Computed values

compound & space group & system & method & result \\
\hline
Ba3In3Ge20 & Pm-3n & element: Ba & a learned potential, harmonic, on a structure that the potential relaxed and DFT didn't & upper edge divided by lower edge of the lowest-frequency gap in the phonon spectrum computed with a machine-learning force field (1 without a gap) 1; zero-point vibrational energy (ZPVE) from a machine-learning interatomic potential 27.1 meV atom⁻¹; vibrational entropy at 298 K from a machine-learning potential 1022 J/(mol K); MLIP-predicted mean barium phonon frequency 44 cm-1; √⟨u²⟩ per Cartesian direction for Ba at T = 298 K (machine-learned force field) 0.178 Å \\
Be7NbO9F & P2 & - & a learned potential, harmonic, on a structure that the potential relaxed and DFT didn't & upper edge divided by lower edge of the lowest-frequency gap in the phonon spectrum computed with a machine-learning force field (1 without a gap) 1; zero-point vibrational energy (ZPVE) from a machine-learning interatomic potential 107.2 meV atom⁻¹; vibrational entropy at 298 K from a machine-learning potential 166 J/(mol K) \\
BaCdTl₃ & I4mm, No. 107 & element: Ba & a learned potential, harmonic, on a structure that the potential relaxed and DFT didn't & upper edge divided by lower edge of the lowest-frequency gap in the phonon spectrum computed with a machine-learning force field (1 without a gap) 1.22; zero-point vibrational energy (ZPVE) from a machine-learning interatomic potential 13.0 meV atom⁻¹; vibrational entropy at 298 K from a machine-learning potential 278.5 J/(mol K); MLIP-predicted mean barium phonon frequency 62 cm-1; √⟨u²⟩ per Cartesian direction for Ba at T = 298 K (machine-learned force field) 0.137 Å \\
Zr3Ni3Sb4 & I-43d & element: Sb & a learned potential, harmonic, on a structure that the potential relaxed and DFT didn't & upper edge divided by lower edge of the lowest-frequency gap in the phonon spectrum computed with a machine-learning force field (1 without a gap) 1.04; zero-point vibrational energy (ZPVE) from a machine-learning interatomic potential 30.9 meV atom⁻¹; vibrational entropy at 298 K from a machine-learning potential 329 J/(mol K); MLIP-predicted mean antimony phonon frequency 147 cm-1; √⟨u²⟩ per Cartesian direction for Sb at T = 298 K (machine-learned force field) 0.067 Å \\